Computed values

crystal & space group & functional & result \\
\hline
tetragonal La$_{2}$MgIr$_{3}$Si$_{4}$ & P-4m2, No. 115 & DFT-r2SCAN & electrons per atom (filled shells, Si 3p) 2.9; band centre from the Fermi level (filled shells, Si 3p) -3.44 eV \\
rhombohedral NiF$_{3}$ & R-3, No. 148 & r2SCAN+U & mean electron mass 3.00 m_e \\
orthorhombic RhAgCu$_{5}$Al & Pmm2, No. 25 & DFT-r2SCAN & volume 12.8 Å³/atom \\
Sr2RuIO6 & P-1 & DFT-r2SCAN & density 5.42 g/cm³; energy above competing phases 53 meV/atom; cohesive energy 4.65 eV/atom; states at Fermi level 0.13 per eV per atom \\